Calculated properties

r²SCAN run on CdCu₂GeTe₂S₂ (C2) finished: stiffness matrix element C44 = 34.5 GPa, stiffness matrix element C55 = 22.9 GPa, stiffness matrix element C66 = 36.9 GPa, stiffness matrix element C15 = -10.5 GPa, stiffness matrix element C25 = 1.6 GPa, stiffness matrix element C35 = 7.7 GPa
r²SCAN run on B2AsP (P-4m2) finished: stiffness matrix element C11 = 375 GPa, stiffness matrix element C12 = 20.8 GPa, stiffness matrix element C13 = 70.6 GPa, stiffness matrix element C33 = 323 GPa, stiffness matrix element C44 = 175 GPa, stiffness matrix element C66 = 126 GPa
r²SCAN+rVV10 and r²SCAN run on SnH₅C₂PO₃ (Cc) finished: stiffness matrix element C11 = 46.7 GPa, stiffness matrix element C12 = 4.4 GPa, stiffness matrix element C13 = 17.5 GPa, stiffness matrix element C22 = 28.3 GPa, stiffness matrix element C23 = 8.2 GPa, stiffness matrix element C33 = 27.6 GPa
r²SCAN run on CuRhCaSr (Amm2) finished: stiffness matrix element C44 = 27.4 GPa, stiffness matrix element C55 = 23.3 GPa, stiffness matrix element C66 = 21.9 GPa
r²SCAN run on HfTiNbPt (P4mm) finished: stiffness matrix element C11 = 215 GPa, stiffness matrix element C12 = 165 GPa, stiffness matrix element C13 = 124 GPa, stiffness matrix element C33 = 238 GPa, stiffness matrix element C44 = 71.7 GPa, stiffness matrix element C66 = 73.9 GPa
r²SCAN+U run on beta-nickelous oxalate finished: stiffness matrix element C46 = 1.0 GPa
r²SCAN run on Au₃La (Fm3̄m) finished: stiffness matrix element C11 = 100 GPa, stiffness matrix element C12 = 86.1 GPa, stiffness matrix element C44 = 1.2 GPa
r²SCAN+rVV10 run on Sc3AsTe3 (P21/m) finished: stiffness matrix element C46 = 1.8 GPa